First-principles data

rhombohedral Ti4VMo3C4 (space group R3m) by GGA-PBEsol => unit cell volume (hexagonal axes) 440.3 Å³, number of atoms in the cell 36
monoclinic HfVO4 (space group C2/m) by MACE-MPA-0 (machine-learned potential) => unit cell volume 322.2 Å³, number of atoms in the cell 24, volume per atom 13.42 Å³
rhombohedral SrGe2P2 (space group R-3m) by r2SCAN+rVV10 => unit cell volume (hexagonal axes) 327.4 Å³, number of formula units Z 3
CsSr4YAs4 (space group Pmc21) by r²SCAN => unit cell volume 694.2 Å³, number of atoms in the cell 20
monoclinic CsK2PuBr6 (space group P21/c) by r2SCAN+U => unit cell volume 811.8 Å³, number of atoms in the cell 20, volume per atom 40.59 Å³
Sr2SeI2 (space group P-3m1) by DFT-LDA => unit cell volume 180.2 Å³, number of atoms in the cell 5, volume per atom 36.03 Å³
CrVO4-type VPO4 (space group Cmcm) by r2SCAN+U => unit cell volume (Z = 4) 258.0 Å³
tetragonal Ni2AuAg3 (space group P4/mmm) by GGA-PBEsol => unit cell volume 87.43 Å³, number of formula units Z 1